DFT results

ZrAuAl in Pnma by DFT (r2SCAN) -> states at the Fermi level 0.44 per eV per atom
FeNbTe2 in Pmna, No. 53 by r²SCAN+rVV10 -> states at the Fermi level 0.37 per eV per atom